Calculated properties

1. Cs4AlSbCl12 (P4/mmm): r²SCAN+rVV10 CBM effective mass 1.50 m₀
2. C12H12GdNaO12 (C2221): r²SCAN+rVV10 ⟨μ$_{spin}$(Gd)⟩ including induced moments 7 μB